Calculations on substitutional magnesium on the silver site in Au₂Ag (Fddd, no. 70) (1 in every 8 substituted) with BLYP yield a density of states within about 0.4 eV of the Fermi energy of 0.281 states/eV per atom. With AM05, we obtain for PdNiSi (P4/nmm, no. 129) a density of states within about 0.4 eV of the Fermi energy of 0.177 states/eV per atom. With rMS-RPBEl, we obtain for PdCo₃Ni₄Ge₄ (P3m1, no. 156) (remark: doubtful: the cells may be in different spin or electronic states, so their differences needn't come from the stated change) a density of states within about 0.4 eV of the Fermi energy of 0.750 states/eV per atom. Calculations on NbSn₃Se₆Te₂ (P3m1, no. 156) with DFT-LDA yield a density of states within about 0.4 eV of the Fermi energy of 0.613 states/eV per atom. With GGA-PBEsol, we obtain for a neutral platinum vacancy in HfFe₄Pt (F4̄3m, no. 216) (24-atom supercell) a density of states within about 0.4 eV of the Fermi energy of 1.071 states/eV per atom, a spin polarisation near the Fermi level of -19.57 % and a largest local spin magnetic moment μ_spin of 1.978 μ_B. Calculations on substitutional cadmium on the magnesium site in Mg₃Y₃Cu₂Ga (P6̄2m, no. 189) (1 in every 9 substituted) with r²SCAN yield a density of states within about 0.4 eV of the Fermi energy of 0.660 states/eV per atom. With TM, we obtain for HfTiMoC₂N (Imm2, no. 44) a density of states within about 0.4 eV of the Fermi energy of 0.371 states/eV per atom and an alloy formation enthalpy from the Imm2 parent compounds Hf₂MoC₂N and Ti₂MoC₂N of 2.755 meV per atom. Calculations on a neutral oxygen interstitial in Ru₆IrAg (P4/mmm, no. 123) (32-atom supercell) with AM05 yield a density of states within about 0.4 eV of the Fermi energy of 1.108 states/eV per atom. With r²SCAN, we obtain for ZrCoGe (Pnma, no. 62) (-2% strain applied along the [010] axis) a density of states within about 0.4 eV of the Fermi energy of 0.659 states/eV per atom, a strain energy per atom of 3.636 meV per atom and a uniaxial stress σ (positive in tension) of -3.885 GPa. With HSE03, we obtain for Zr₃Ta₃Ir₂ (R32, no. 155) a density of states within about 0.4 eV of the Fermi energy of 0.644 states/eV per atom. With GGA-PBEsol, we obtain for Fe substituting for Pd (site 3 of 5) in TaPd14Cu (P4/mmm) (1 in 28) (remark: doubtful: the average over energy may be far from the value at the Fermi level itself, and can even change the other way) a density of states within about 0.4 eV of the Fermi energy of 0.978 states/eV per atom. Calculations on Pd₃TaTeSe₇ (Pm, no. 6) (-1.2% strain applied along the [001] axis) with rVV10 yield a density of states within about 0.4 eV of the Fermi energy of 0.464 states/eV per atom, a strain energy per atom of 0.537 meV per atom and a uniaxial stress σ (positive in tension) of -0.662 GPa.